r2SCAN run on Cu3SiAsSe3 (Pmn21) finished: unit cell volume (16 atoms) = 326.4 Å³, volume per atom = 20.40 Å³
SevenNet-l3i5 (machine-learned potential) run on Sc6Fe3Zn3B2C (C2/m, monoclinic) finished: unit cell volume = 477.9 Å³, number of formula units Z = 2
HSE03 run on CaMgZn2Al (I-4m2) finished: conventional cell volume = 212.6 Å³, number of formula units Z = 2
BEEF-vdW run on RbLiI2 (Cmcm, orthorhombic) finished: cell volume V = 672.7 Å³, number of formula units Z = 4
PBE run on MgCdS2 (R-3m, rhombohedral) finished: volume of the conventional unit cell (hexagonal axes, 12 atoms) = 232.9 Å³
MACE-MPA-0+D3(BJ) (machine-learned potential) run on GaOCl (Pmmn) finished: conventional cell volume = 98.91 Å³, number of atoms in the cell = 6
PET-OMat-S (machine-learned potential) run on NaAgSe (P4/nmm, tetragonal) finished: conventional cell volume = 134.3 Å³, number of formula units Z = 2
MACE-MPA-0 (machine-learned potential) run on AuAlSn2 (P-3m1, trigonal) finished: unit-cell volume (4 atoms) = 95.47 Å³
PBE run on barium germanate (P212121, orthorhombic) finished: volume of the conventional unit cell = 353.2 Å³, number of atoms in the cell = 20
r2SCAN run on TbCuS2 (P21/c) finished: volume of the unit cell = 298.4 Å³, number of formula units Z = 4
r2SCAN run on ErV2Ga4 (I4/mmm, tetragonal) finished: unit cell volume (14 atoms) = 223.3 Å³, volume per atom = 15.95 Å³
r2SCAN run on Zr2CoGe (P21/m, monoclinic) finished: unit cell volume = 143.2 Å³, number of formula units Z = 2